Computed values

Within rev-vdW-DF2, hexagonal thallium zirconium bromide Tl₃Zr₂Br₉ (P6₃/m) is found to have a volume of the conventional unit cell of 890.7 Å³, a number of formula units Z of 2 and a volume per atom of 31.81 Å³.
Within DFT (PBE), PtNi3Si8 (R-3m) is found to have a volume of the conventional unit cell (hexagonal axes, Z = 3) of 512.5 Å³.
Ba2YNiPO3 (P4/nmm) was studied in r2SCAN meta-GGA, where its volume of the conventional unit cell (Z = 2) equals 297.8 Å³ and its volume per atom equals 18.61 Å³.
orthorhombic Mg₆As₂BiSb (Aem2) was studied in DFT (PBE), where its volume of the conventional unit cell (Z = 4) equals 1093 Å³.
Within vdW-DF-cx, rock-salt magnesium telluride is found to have a volume of the conventional unit cell (8 atoms) of 212.9 Å³ and a volume per atom of 26.61 Å³.
Within r2SCAN meta-GGA, Th2Au2Sn (P4/mbm) is found to have a volume of the conventional unit cell of 255.6 Å³, a number of atoms in the cell of 10 and a volume per atom of 25.56 Å³.
CaMg7Zn5 (Imm2) was studied in r2SCAN meta-GGA, where its volume of the conventional unit cell (Z = 2) equals 503.9 Å³.
Cd2Sn2HgTe5 (P1) was studied in PET-OMAD-S (machine-learned potential), where its volume of the conventional unit cell equals 283.3 Å³ and its number of atoms in the cell equals 10.
Within optB88-vdW, alpha-SnO (P4/nmm) is found to have a volume of the conventional unit cell of 73.36 Å³ and a number of atoms in the cell of 4.
Within PBE+D4, trigonal Cd₂STe (P3m1) is found to have a volume of the conventional unit cell of 118.9 Å³ and a number of atoms in the cell of 4.
tetragonal magnesium nickel oxide Mg₁₅NiO₁₆ (P4₂/mmc) was studied in r2SCAN0, where its volume of the conventional unit cell (64 atoms) equals 591.4 Å³.
Within DFT (PBE), zinc-blende InSb (F-43m) is found to have a volume of the conventional unit cell (Z = 4) of 292.3 Å³.
Within DFT (PBE), rhombohedral scandium aluminum nitride ScAlN₂ (R-3m) is found to have a volume of the conventional unit cell (hexagonal axes) of 120.0 Å³, a number of atoms in the cell of 12 and a volume per atom of 10.00 Å³.
monoclinic CoSbO₆P (P2₁/c) was studied in r2SCAN+U+rVV10, where its volume of the conventional unit cell equals 405.7 Å³ and its number of atoms in the cell equals 36.
Within r2SCAN meta-GGA, PtIn4 (Im-3m) is found to have a volume of the conventional unit cell (Z = 2) of 252.7 Å³ and a volume per atom of 25.27 Å³.
Within HSE06 hybrid DFT, cubic In₄GeS₄ (Pa-3) is found to have a volume of the conventional unit cell (Z = 8) of 1881 Å³.
Within rev-vdW-DF2, orthorhombic LaSbTe₃ (Pnma) is found to have a volume of the conventional unit cell of 638.4 Å³ and a number of atoms in the cell of 20.
Within rVV10, triclinic NbIO₄F₂ (P1) is found to have a volume of the conventional unit cell (8 atoms) of 119.7 Å³.
Within SevenNet-l3i5 (machine-learned potential), tetragonal magnesium cobalt phosphide MgCo₂P₂ (I4/mmm) is found to have a volume of the conventional unit cell of 128.0 Å³, a number of atoms in the cell of 10 and a volume per atom of 12.80 Å³.
Within PET-OMat-S (machine-learned potential), orthorhombic titanium niobium silicide TiNbSi₄ (F222) is found to have a volume of the conventional unit cell of 347.9 Å³, a number of formula units Z of 4 and a volume per atom of 14.50 Å³.
Within r2SCAN meta-GGA, orthorhombic SnAg₂Se₂Te (Cmc2₁) is found to have a volume of the conventional unit cell of 713.5 Å³ and a number of atoms in the cell of 24.
hexagonal LaCoZn intermetallic (P-6m2) was studied in LAK (remark: doubtful: a missing or small moment may come from starting with too little spin, or none), where its volume of the conventional unit cell equals 66.06 Å³ and its number of atoms in the cell equals 3.
HfZr2TiO8 (C222) was studied in PET-OMat-S (machine-learned potential), where its volume of the conventional unit cell equals 330.1 Å³ and its number of formula units Z equals 2.
Within PET-OMAD-S (machine-learned potential), Ta8Ga2AlGeC4 (Imm2) is found to have a volume of the conventional unit cell of 449.0 Å³ and a number of atoms in the cell of 32.